Simulation summary

CrInTe4 (P2/m) (uniaxial [010] strain of -4.5%, laterally clamped) was studied in HSE06 hybrid DFT (remark: doubtful), where its strain energy per atom equals 17.19 meV/atom.
Ti8Mo2NiPt (I4/mmm) ((100) in-plane biaxial strain of +1.5%) was studied in EAM (force field), where its strain energy per atom equals 5.131 meV/atom and its mean in-plane stress σ_∥ (positive = tensile) equals 3.206 GPa.
potarite (PdHg) (under +4.5% shear between [100] and [001]) was studied in MACE-MPA-0 (machine-learned potential), where its strain energy per atom equals 5.931 meV/atom and its shearing stress (τ) equals 2.339 GPa.
In7GaTe3Se5 (P3m1) (+3% biaxial strain in the (0001) plane, other dimensions held) was studied in MACE-MPA-0+D3(BJ) (machine-learned potential), where its strain energy per atom equals 12.21 meV/atom and its mean in-plane stress σ_∥ (positive = tensile) equals 1.944 GPa.
Within PET-OMat-S (machine-learned potential), Ta2NbN3 (P-6) ((0001) plane strained biaxially by +1.5%, remaining dimensions unchanged) is found to have a strain energy per atom of 11.27 meV/atom and a mean in-plane stress σ_∥ (positive = tensile) of 10.02 GPa.
Within r2SCAN meta-GGA, Ruddlesden-Popper Ba2ZrO4 (I4/mmm) (-3% biaxial strain in the (001) plane) is found to have a strain energy per atom of 25.26 meV/atom and a mean in-plane stress σ_∥ (positive = tensile) of -8.494 GPa.
Within DFT (PBEsol), MgYAuGa (F-43m) (uniaxial strain ε = -1% along [110]) is found to have a strain energy per atom of 0.644 meV/atom and a uniaxial stress (tension positive) of -0.959 GPa.
Within PET-OMat-S (machine-learned potential), Ni5LiP (P4/mmm) (+4.5% uniaxial strain along [110]) is found to have a strain energy per atom of 10.30 meV/atom and a uniaxial stress (tension positive) of 5.841 GPa.
Within DFT-LDA, K2Ca2BiAs (P4mm) ((001) in-plane biaxial strain of +0.75%) is found to have a strain energy per atom of 0.401 meV/atom and a mean in-plane stress σ_∥ (positive = tensile) of 0.247 GPa.
Within SCAN+rVV10, Sc2Se3 (Immm) (uniaxial strain ε = +0.5% along [010]) is found to have a strain energy per atom of 0.165 meV/atom and a uniaxial stress (tension positive) of 0.700 GPa.
Mo3S3Se2Te (Cm) ((001) plane strained biaxially by +1.5%, remaining dimensions unchanged) was studied in MACE-MPA-0+D3(BJ) (machine-learned potential), where its strain energy per atom equals 6.488 meV/atom and its mean in-plane stress σ_∥ (positive = tensile) equals 3.324 GPa.
Within PET-OMat-S (machine-learned potential), CaAl2O4 (P2_1/m) (uniaxial strain ε = +1.2% along [100]) is found to have a strain energy per atom of 1.708 meV/atom and a uniaxial stress (tension positive) of 4.247 GPa.
rock-salt SnSe (Fm-3m) (-4.5% uniaxial strain along [111]) was studied in DFT (PBEsol), where its strain energy per atom equals 8.351 meV/atom and its uniaxial stress (tension positive) equals -2.104 GPa.
Within r2SCAN meta-GGA, In2GaAlO6 (P-6m2) ((0001) in-plane biaxial strain of +2.4%) is found to have a strain energy per atom of 12.35 meV/atom and a mean in-plane stress σ_∥ (positive = tensile) of 7.087 GPa.
Within DFT-LDA, Rb2AgRhH6 (P-3m1) ((0001) in-plane biaxial strain of -4.5%) is found to have a strain energy per atom of 11.47 meV/atom and a mean in-plane stress σ_∥ (positive = tensile) of -2.929 GPa.
Within SG4, Mg6Si2NF (Fm-3m) ((111) in-plane biaxial strain of +0.8%) is found to have a strain energy per atom of 0.862 meV/atom and a mean in-plane stress σ_∥ (positive = tensile) of 1.201 GPa.